r²SCAN+rVV10 predicts that Mg2SnBi (Cmcm) has a bulk layer spacing d of 14.66 Å and a shortest interlayer contact distance d_min of 3.49 Å.